Calculated properties

YTi2Te4 (space group C2/m) / r2SCAN / magnetic moment per formula unit 0.00 μB
VCoP2 (space group P63/mmc) / r2SCAN / net moment per formula unit 0.00 μB
ZnAlPS (space group R3m) / r2SCANh / magnetic moment 0.00 μB/formula unit
LaFeN2 (space group I-42d) / r2SCAN (remark: the magnetic order is undecided) / total magnetic moment per formula unit 0.00 μB
Bi2B9S9 (space group P-1) / r2SCAN+rVV10 / total magnetic moment 0.00 μB/formula unit
Cs2HfTiBr6 (space group P-3m1) / HSE06 (remark: another spin order may be lower) / net magnetic moment 2.0 μB per formula unit
K2AgMnBr6 (space group P21/c) / r2SCAN+U+rVV10 / net moment per formula unit 4.0 μB
GdIr4Si (space group Cmmm) / r2SCAN / magnetic moment per formula unit 7.00 μB
CoPtCu6 (space group P-6m2) / PBEsol+SOC (remark: another spin order may be lower) / total spin moment 1.48 μB/formula unit
Co6B (space group P4/nbm) / r2SCAN / magnetic moment 10.04 μB per formula unit
RhZrSbSe5 (space group Pnma) / r2SCAN+rVV10 / total spin moment 0.00 μB per formula unit
CoCu (space group P-6m2) / PBEsol / total magnetic moment 1.65 μB per formula unit
NaPd7H2 (space group Fm-3m) / r2SCAN (remark: the magnetic order is undecided) / total spin moment per formula unit 0.64 μB
Zr5CuBi3 (space group P63/mcm) / r2SCAN+rVV10 / magnetic moment 0.00 μB/formula unit
TaCo2B4 (space group P42/nmc) / r2SCAN / magnetic moment 0.00 μB/formula unit
ScAlB3 (space group R-3m) / r2SCAN / total magnetic moment per formula unit 0.00 μB